First-principles data

- Ta4GaSi (space group I422): DFT-r2SCAN average interband ε2 from 800 to 2500 nm 28.3, spectrally averaged (700–1350 nm) volume-normalised absorption of a small nanosphere in water 5.2 μm² per μm³, spectrally averaged (400–700 nm) volume-normalised absorption of a small nanosphere in water 11.1 μm² per μm³
- Ti4Ni4Si7 (space group I4/mmm, tetragonal): DFT-r2SCAN average interband ε2 from 800 to 2500 nm 35.5, spectrally averaged (700–1350 nm) volume-normalised absorption of a small nanosphere in water 5.2 μm² per μm³, spectrally averaged (400–700 nm) volume-normalised absorption of a small nanosphere in water 14.8 μm² per μm³
- LaGaBi2 (space group P6/mmm, hexagonal): DFT-r2SCAN average interband ε2 from 800 to 2500 nm 35.9, spectrally averaged (700–1350 nm) volume-normalised absorption of a small nanosphere in water 5.23 μm² per μm³, spectrally averaged (400–700 nm) volume-normalised absorption of a small nanosphere in water 15.0 μm² per μm³